Within RPBE, Ti2GeSi3 in C2221 is found to have an energy of hydrogen adsorption with the revised Perdew–Burke–Ernzerhof (RPBE) functional of -0.105 eV.